First-principles data

rhombohedral Bi6AtO12 (#148) / r2SCAN+rVV10 shifted to the HSE06 gap / calculated onset above band gap 0.32 eV / onset of direct absorption at 10 per μm 1.66 eV / direct absorption at 589 nm 8.5 per μm / efficiency of an ideal solar cell 0.5 μm thick by direct absorption 21.3 %
hexagonal MgHf4SnC2 (#187) / r2SCAN meta-GGA / colour CIELAB (L*) 76 / colour CIELAB (a*) 5 / colour CIELAB (b*) 8 / colour CIELAB (C*) 10
body-centered cubic Ta / r2SCAN meta-GGA / density 16.65 g/cm³ / energy above competing phases 9 meV/atom / cohesive energy 7.96 eV/atom / states at Fermi level 1.23 per eV per atom; vs experiment: density = 16.6 g/cm³ (bulk), cohesive energy = 187 kcal/mol (298 K)
monoclinic Y3Pd3Al8 (#12) / r2SCAN meta-GGA / unscreened plasma energy of free electrons 3.14 eV / least unscreened plasma energy over polarisations 2.63 eV / lowest plasmon 15.07 eV / plasmonic quality −ε1/ε2 at 633 nm 0.17 / sunlight absorbed by an opaque piece 40 % / daylight through a 10 nm film 23 %